First-principles data

At the r2SCAN with spin–orbit coupling level, holes in CaAlTaO5 (C2/c) shows a Seebeck coefficient at 900 K and a carrier concentration of 1e+18 cm⁻³ of 823 uV/K, a Seebeck coefficient at 900 K and a carrier concentration of 1e+19 cm⁻³ of 625 uV/K, a Seebeck coefficient at 900 K and a carrier concentration of 1e+20 cm⁻³ of 427 uV/K and a Seebeck coefficient at 900 K and a carrier concentration of 1e+21 cm⁻³ of 232 uV/K.

According to TASK, Hg1 S2 Sn1 (Amm2, no. 38) (lattice fixed to that of PbSnS2) has a density of states N(E) averaged over approximately E_F ± 0.2 eV of 0.296 states/eV per atom and a mean magnitude of the group velocity on the Fermi surface of 4.844 10⁵ m/s.

At the r²SCAN level, Ca6 Ge2 Pd1 (P-62m, no. 189) shows a ρλ figure of merit along the worst transport axis of 52.5 ×10⁻¹⁶ Ω m² and a spin polarisation of the current of 0.0 %.

According to r2SCAN+rVV10, Sn0.48Zn0.37Ge0.15O1.63 glass (remark: a learned potential made the glass; this method failed its lab check; its conductivities tend to be low) has an Allen-Feldman thermal conductivity at 600 K of 0.908 W m⁻¹ K⁻¹.

According to PET-OMAD-S (machine-learned potential), As4 Be1 Ge2 Mg1 (I-42m, no. 121) has a lowest q = 0 optical phonon frequency ν_opt (minus sign if imaginary) of 72.62 cm-1.

According to r2SCAN shifted to the HSE06 gap, K3La(PO4)2 (P21/m) has a direct optical absorption onset E_onset at 1 μm⁻¹ of 6.89 eV, a calculated energy difference ΔE (absorption onset minus band gap) of 0.06 eV, a direct optical absorption onset E_onset at 10 μm⁻¹ of 7.10 eV, a direct-transition absorption coefficient α(589 nm) of 0.00 per μm and an ideal solar conversion efficiency of a 0.5 micron thick PV cell without phonon-assisted absorption of 0.0 %.

According to r2SCAN+rVV10, C13H16ClN3O2S (P-1, no. 2) has an electric field gradient V_zz at S of 21.6 ×10²¹ V/m², an asymmetry parameter η of the S EFG tensor of 0.46, a modulus of the sulfur nuclear quadrupole coupling e²Qq/h of 36.3 MHz, a position of the highest-frequency peak in the sulfur NQR spectrum of 18.8 MHz, an electric field gradient V_zz at Cl of 34.4 ×10²¹ V/m² and an asymmetry parameter η of the Cl EFG tensor of 0.08.

According to LDA, Cu2 Sn2 Y1 (P4/nmm, no. 129) has a density of states N(E) averaged over approximately E_F ± 0.2 eV of 0.333 states/eV per atom.

At the RPA+ on r2SCAN's orbitals level, diffusion of interstitial Au in 4H-SiC (q = -1) (remark: this method missed its lab check) shows a (0 0 1) in-plane migration barrier of 1.56 eV.

According to r2SCAN+rVV10, Fd-3m ZnAl2S4 (110) on Pm-3m SrTiO3 (110) has an ideal work of separation (W_sep) of 0.90 J m⁻², a minimum atom–atom distance between film and substrate of 1.73 Å and an interface dipole potential step ΔV of 0.42 eV.

At the r2SCAN+rVV10 level, a (100)-oriented surface of As3 Ga1 In2 (I-4m2, no. 119) (terminated by As3 Ga1 In2 over As3 Ga1 In2) shows a direction-averaged surface stress (tensile positive) of 0.6 N/m.

At the r²SCAN level, Sr5Pt2Ag2 (Cmce) shows an average Bader volume of Sr of 21.5 Å3, an average Bader volume of Pt of 38.7 Å3 and an average Bader volume of Ag of 45.0 Å3.